First-principles data

Crystal	Space group	Method	Result
Al₃Pd₂NiHf₃	P6̄2m	r²SCAN	cell volume (9 atoms) 150.2 Å³
Ir₆AgRh	P4/mmm	HSE12s	cell volume 113.2 Å³; number of formula units Z 1
HfSnO4	Cmmm	r²SCAN	cell volume (Z = 2) 147.6 Å³
Ga₂VTa₃C₂	P3m1	r²SCAN	cell volume (Z = 1) 109.0 Å³; volume per atom 13.63 Å³
Zr₃Se₂	I4/mmm	HSE06+D3(BJ)	cell volume 199.9 Å³; number of atoms in the cell 10
ordered Mg₀.₅Hg₀.₅S	I4̄2d	r²SCAN	cell volume 387.7 Å³; number of atoms in the cell 16
CdMgTe₂	Cm	PBEsol	cell volume 540.8 Å³; number of formula units Z 4
BiZnCaSrAs	Cmc2₁	PET-OMat-S (machine-learned potential)	cell volume 573.4 Å³; number of atoms in the cell 20